HfTa3C4 (space group R-3m) | r²SCAN | volumetric mass density 14.00 g/cm3 | energy above the convex hull of competing phases 2 meV per atom | cohesive energy per atom 8.38 eV per atom | electronic density of states at the Fermi level N(E_F) 0.27 per eV per atom
non-crystalline Fe₆₅Hf₂₀Co₉Si₆ | r²SCAN (remark: a learned potential made the glass) | specific mass 9.60 g/cm3
A15 Mo₃Os (space group Pm3̄n) | r²SCAN | volumetric mass density 12.94 g/cm3 | energy above the convex hull of competing phases 26 meV per atom | cohesive energy per atom 6.24 eV per atom | electronic density of states at the Fermi level N(E_F) 0.91 per eV per atom; vs measured: density = 13.1 g/cm³ (approximate)
TiMoN₂ (space group Pmm2) | r²SCAN | volumetric mass density 7.266 g/cm3 | average nearest-neighbor distance ⟨d_NN⟩ 2.146 Å | lattice parameter a 2.771 Å | b-axis lattice constant 2.866 Å | c lattice constant 4.945 Å | mean distance between the titanium site and the 6 closest atoms 2.149 Å
CsGaGeBrCl₅ (space group P1) | PBEsol | volumetric mass density 3.038 g/cm3 | average nearest-neighbor distance ⟨d_NN⟩ 2.519 Å | lattice parameter a 6.480 Å | b-axis lattice constant 6.727 Å | c lattice constant 7.612 Å | mean distance between the cesium site and the 7 closest atoms 3.546 Å
Nb₂GaC MAX phase (space group P6₃/mmc) | r²SCAN | volumetric mass density 7.69 g/cm3 | energy above the convex hull of competing phases -16 meV per atom | cohesive energy per atom 6.43 eV per atom | electronic density of states at the Fermi level N(E_F) 0.43 per eV per atom; vs measured: density = 7.73 g/cm³ (theoretical density from lattice parameters)
BiSc₂Se₅ (space group C2/m) | r²SCAN+rVV10 | volumetric mass density 5.64 g/cm3 | energy above the convex hull of competing phases 67 meV per atom | cohesive energy per atom 4.37 eV per atom
In₃AlP₄ (space group I4̄2m) | r²SCAN | volumetric mass density 4.23 g/cm3 | energy above the convex hull of competing phases 3 meV per atom | cohesive energy per atom 3.51 eV per atom
Sc₃AsS₃ (space group Pm3̄m) | r²SCAN+rVV10 | volumetric mass density 3.54 g/cm3 | energy above the convex hull of competing phases 140 meV per atom | cohesive energy per atom 5.46 eV per atom
Pb2NbO4 (space group I4/mmm) | r²SCAN | volumetric mass density 8.968 g/cm3 | average nearest-neighbor distance ⟨d_NN⟩ 2.142 Å | lattice parameter a 4.007 Å | c lattice constant 13.17 Å | mean distance between the lead site and the 9 closest atoms 2.823 Å
TaCuAl (space group P6̄2m) | r²SCAN | volumetric mass density 10.19 g/cm3 | average nearest-neighbor distance ⟨d_NN⟩ 2.587 Å | lattice parameter a 7.099 Å | c lattice constant 3.041 Å | mean distance between the copper site and the 11 closest atoms 2.701 Å
Ac₂Pd₆Si (space group P3̄m1) | r²SCAN | volumetric mass density 10.48 g/cm3 | energy above the convex hull of competing phases 56 meV per atom | cohesive energy per atom 4.84 eV per atom | electronic density of states at the Fermi level N(E_F) 0.66 per eV per atom
Co₃Ir (space group C2/m) | r²SCAN | volumetric mass density 12.91 g/cm3 | cohesive energy per atom 5.29 eV per atom | electronic density of states at the Fermi level N(E_F) 0.78 per eV per atom
61.1SiO₂-27.8Al₂O₃-11.1Ta₂O₅ glass (mol%) | a learned potential | specific mass 3.312 g/cm3 | number of atoms per unit volume 69.915 atoms/nm³ | mean cationic coordination number 4.281
Na2PdH4 (space group Cmce) | r²SCAN+rVV10 | volumetric mass density 3.32 g/cm3 | energy above the convex hull of competing phases 22 meV per atom | cohesive energy per atom 2.58 eV per atom
ThZr₂O₆ (space group P1̄) | r²SCAN | volumetric mass density 7.34 g/cm3 | energy above the convex hull of competing phases 57 meV per atom | cohesive energy per atom 7.65 eV per atom